Compound & Space group & Functional & Result \\
\hline
ZnIn6Bi & No. 12 & r2SCAN & Bi 6s orbital occupancy per atom 1.8; band center ε_6s − EF of occupied Bi states -10.67 eV; Bi 6p orbital occupancy per atom 3.2; band center ε_6p − EF of occupied Bi states -2.54 eV \\
AlCrO2Cl2 & No. 25 & r²SCAN+U+rVV10 & Cl 3p orbital occupancy per atom 5.4; occupied Cl 3p band centre relative to the VBM -2.91 eV \\
ZrFe4Ni & F-43m & r2SCAN & Zr 4d orbital occupancy per atom 3.3; band center ε_4d − EF of occupied Zr states -2.46 eV; Fe 3d orbital occupancy per atom 6.8; band center ε_3d − EF of occupied Fe states -2.46 eV; Ni 3d orbital occupancy per atom 8.8; band center ε_3d − EF of occupied Ni states -2.01 eV \\
C4H5CdN3O6 & P21/c & r²SCAN+rVV10 & Cd 4d orbital occupancy per atom 10; occupied Cd 4d band centre relative to the VBM -5.57 eV; C 2p orbital occupancy per atom 2.1; occupied C 2p band centre relative to the VBM -5.82 eV; O 2p orbital occupancy per atom 4.9; occupied O 2p band centre relative to the VBM -2.87 eV \\
La2ScGaO6 & No. 14 & r2SCAN & La 5d orbital occupancy per atom 1.1; occupied La 5d band centre relative to the VBM -2.23 eV; La 4f orbital occupancy per atom 0.2; occupied La 4f band centre relative to the VBM -1.38 eV; Sc 3d orbital occupancy per atom 1.2; occupied Sc 3d band centre relative to the VBM -2.25 eV \\
Ba2Pd6SbAs & No. 166 & r2SCAN & Sb 5p orbital occupancy per atom 3.8; band center ε_5p − EF of occupied Sb states -3.48 eV; As 4s orbital occupancy per atom 1.5; band center ε_4s − EF of occupied As states -12.22 eV; As 4p orbital occupancy per atom 3.8; band center ε_4p − EF of occupied As states -4.06 eV \\
Ni8Si2Sb & No. 12 & r2SCAN & Ni 3d orbital occupancy per atom 8.9; band center ε_3d − EF of occupied Ni states -1.95 eV; Si 3p orbital occupancy per atom 3.2; band center ε_3p − EF of occupied Si states -4.58 eV; Sb 5s orbital occupancy per atom 1.6; band center ε_5s − EF of occupied Sb states -11.01 eV \\
CrTh2N3 & Immm & r2SCAN & Cr 3d orbital occupancy per atom 4.5; band center ε_3d − EF of occupied Cr states -2.49 eV; Th 6d orbital occupancy per atom 1.8; band center ε_6d − EF of occupied Th states -3.69 eV; Th 5f orbital occupancy per atom 0.6; band center ε_5f − EF of occupied Th states -2.85 eV \\
BaCuPuTe4 & No. 11 & r²SCAN+rVV10 & Ba 5p orbital occupancy per atom 6.0; band center ε_5p − EF of occupied Ba states -13.37 eV; Cu 3d orbital occupancy per atom 9.8; band center ε_3d − EF of occupied Cu states -2.59 eV; Pu 6d orbital occupancy per atom 2.3; Pu 5f orbital occupancy per atom 5.3 \\
C14H12CdN8S2 & P-1 & r²SCAN+rVV10 & Cd 4d orbital occupancy per atom 10; occupied Cd 4d band centre relative to the VBM -7.10 eV; C 2p orbital occupancy per atom 2.6; occupied C 2p band centre relative to the VBM -5.21 eV; N 2p orbital occupancy per atom 3.5; occupied N 2p band centre relative to the VBM -3.98 eV \\
Ni8P2S & No. 12 & r2SCAN & Ni 3d orbital occupancy per atom 8.9; band center ε_3d − EF of occupied Ni states -2.29 eV; P 3p orbital occupancy per atom 3.8; band center ε_3p − EF of occupied P states -6.30 eV; S 3p orbital occupancy per atom 4.6; band center ε_3p − EF of occupied S states -6.99 eV \\
ZrPd5Sn & No. 123 & r2SCAN & Sn 5p orbital occupancy per atom 2.7; band center ε_5p − EF of occupied Sn states -3.75 eV \\
Mo2AlSi3 & P1 & r2SCAN & Mo 4d orbital occupancy per atom 5.7; band center ε_4d − EF of occupied Mo states -2.69 eV; Al 3p orbital occupancy per atom 2.1; band center ε_3p − EF of occupied Al states -4.44 eV; Si 3p orbital occupancy per atom 2.6; band center ε_3p − EF of occupied Si states -4.40 eV \\
C22H24N4NiO8 & No. 2 & r²SCAN+rVV10 & N 2p orbital occupancy per atom 3.3; occupied N 2p band centre relative to the VBM -5.48 eV; H 1s orbital occupancy per atom 0.6; occupied H 1s band centre relative to the VBM -6.71 eV; Ni 3d orbital occupancy per atom 8.3; occupied Ni 3d band centre relative to the VBM -1.37 eV \\
C16H20N2OS & No. 2 & r²SCAN+rVV10 & N 2p orbital occupancy per atom 3.6; occupied N 2p band centre relative to the VBM -4.79 eV; S 3p orbital occupancy per atom 3.8; occupied S 3p band centre relative to the VBM -2.60 eV \\
ScCu6Al6 & No. 71 & r2SCAN & Sc 3d orbital occupancy per atom 2.1; band center ε_3d − EF of occupied Sc states -1.90 eV; Cu 3d orbital occupancy per atom 9.7; band center ε_3d − EF of occupied Cu states -3.86 eV; Al 3p orbital occupancy per atom 2.5; band center ε_3p − EF of occupied Al states -3.92 eV \\